DFT results

r2SCAN gives Al2CuAgTe4 (I-4) a conventional cell volume (16 atoms) of 464.1 Å³ and a volume per atom of 29.01 Å³.